Simulation summary

PbCd4Se5 (space group Imm2)
functional: PBEsol
unit cell volume: 601.4 Å³
number of atoms in the cell: 20

Ag1 Cu5 P1 (space group P4/mmm)
functional: r2SCAN
unit cell volume (Z = 1): 92.56 Å³
volume per atom: 13.22 Å³

BaTi2O5 (space group Cmcm)
functional: r2SCAN
unit-cell volume: 411.2 Å³
number of atoms in the cell: 32

Nb1 P2 (space group C2/m)
functional: r2SCAN
unit cell volume: 192.6 Å³
number of atoms in the cell: 12

Cl2 V1 (space group C2/m)
functional: PBE+D3(BJ)
conventional cell volume: 121.5 Å³
number of atoms in the cell: 6

As1 Hg1 K1 (space group P63/mmc)
functional: PBEsol
unit-cell volume (6 atoms): 176.3 Å³

SnHfBr6 (space group C2/m)
functional: vdW-DF
cell volume V: 582.6 Å³
number of formula units Z: 2

AgZn2AlO4 (space group I-42m)
functional: SevenNet-l3i5+D3(BJ) (machine-learned potential)
cell volume V: 197.6 Å³
number of atoms in the cell: 16

As1 La2 S1 (space group P4/mmm)
functional: PBEsol
unit cell volume: 106.2 Å³
number of atoms in the cell: 4

GaAl2BAs4 (space group P3m1)
functional: PBEsol
cell volume (Z = 1): 164.2 Å³

GaAl3P2As2 (space group R3m)
functional: PBEsol
unit cell volume (hexagonal axes, 24 atoms): 517.2 Å³
volume per atom: 21.55 Å³

Cd1 Cl8 Li6 (space group Fm-3m)
functional: RPBE
volume of the conventional unit cell: 1239 Å³
number of formula units Z: 4
volume per atom: 20.65 Å³

Zn2(BO3)(OH) (space group P21)
functional: r2SCAN
unit cell volume (Z = 2): 188.0 Å³

Ba4 Co1 (space group Fdd2)
functional: r2SCAN
unit cell volume (40 atoms): 2008 Å³

Li1 P1 S1 (space group P21/m)
functional: LDA
unit-cell volume: 106.2 Å³
number of atoms in the cell: 6

Fr2 S2 Te1 (space group Cmc21)
functional: PBEsol
volume of the conventional unit cell: 714.1 Å³
number of formula units Z: 4